Simulation summary

r2SCAN + SOC gives Cu2MgGeSe4 [I-42m] (remark: The undoped crystal's own electrons and holes change the coefficient by 10 μV/K or more up to 10¹⁸ per cm³ at 600 K and up to 10¹⁹ at 900 K, and the second set's often at heavier doping and lower temperature too. Those values, of which some even have their sign reversed, hang on the gap, and on giving electrons and holes the same relaxation time. r2SCAN usually makes a gap too narrow. HSE06 gives these bands a gap of 1.15 eV) an undoped Seebeck coefficient α at room temperature (scattering rate ∝ DOS) of -704 uV/K, an undoped Seebeck coefficient α at 600 K (scattering rate ∝ DOS) of -336 uV/K and an undoped Seebeck coefficient α at 900 K (scattering rate ∝ DOS) of -216 uV/K. r2SCAN+U gives SrNiPuO₆ [C2/c] a modulus of the Ni atomic spin moment with SO coupling of 0.97 μ_B and a modulus of the Pu atomic spin moment with SO coupling of 1.13 μ_B. DFT (r2SCAN) gives Sc3ZrNi2 [Pmc21] an Im ε_inter at ħω = 3 eV of 16 and an Im ε_inter at ħω = 5 eV of 7.4. r2SCAN shifted to the HSE06 gap predicts that Y₂Be₂SiO₇ [P-42₁m] has a static index of refraction (electronic only) of 1.79, an ε_inf of 3.21, a RI at 589 nm of 1.81, an optical anisotropy Δn in the long-wavelength limit of 0.029, an optical anisotropy Δn (589 nm) of 0.031 and an Abbe value of 64. DFT (r2SCAN) gives Sr₂ZnGa₃ [Fmmm] a reflectance trough wavelength of 470 nm and a reflectance at the local minimum of the reflection spectrum of 22 %. DFT (r2SCAN) predicts that AgBi₂IrO₆ [R3] has a cell volume per atom of 14.2 Å³ per atom. r2SCAN with HSE06's opening gives the UO_x-layered amorphous SiO₂/largely crystalline HfO₂ stack at a cation areal density of 3.6×10¹⁴ cm⁻² (remark: a learned potential made the glass; this method failed its lab check) a calculated band gap of the slab of 2.751 eV. DFT (r2SCAN) gives Cr3Rh5 [Amm2] a rigidity modulus of 111 GPa and a Young's modulus of 282 GPa. DFT (r2SCAN) predicts that CaAl₃(BO₃)₄ [R32] has a stiffness matrix element C11 of 381 GPa, a stiffness matrix element C12 of 186 GPa, a stiffness matrix element C13 of 92.6 GPa, a stiffness matrix element C33 of 234 GPa, a stiffness matrix element C44 of 71.6 GPa and a stiffness matrix element C14 of 23.8 GPa. DFT (r2SCAN) predicts that Hf₄ZnGa₃ [Pmm2] has a density of electronic states at ε_F of 0.53 per eV per atom. r2SCAN+rVV10 shifted to the HSE06 gap predicts that KLiTcCl₆ [P-31c] has a static index of refraction (electronic only) of 1.83, an ε_inf of 3.36, a RI at 589 nm of 1.89, an optical anisotropy Δn in the long-wavelength limit of 0.021, an optical anisotropy Δn (589 nm) of 0.030 and an Abbe value of 17. r2SCAN+rVV10 with HSE06 band edges gives a cubic gallium phosphide (110)/cubic barium zirconate (100) junction a valence band offset of GaP with respect to BaZrO₃ of 2.06 eV and a conduction band offset of GaP with respect to BaZrO₃ of -0.411 eV.